According to GGA-PBEsol, orthorhombic Al6 Ga3 Hf2 Zr1 in Fmmm (under biaxial strain of +0.8% in the (001) plane) has a lowest optical phonon at the zone centre (negative if imaginary) of 73.00 cm⁻¹.
At the HSE06 + spin-orbit coupling level, BaAuTeF in P4/nmm shows a undoped Seebeck coefficient (900 K) of -191 μV/K.